Simulation summary

[r²SCAN] BaSrB2S5 (P1) (remark: doubtful: the result may have an error that comes from the set-up or the analysis): average distance d_avg from Sr to the 8 nearest atoms = 3.192 Å, average distance d_avg from Ba to the 8 nearest atoms = 3.186 Å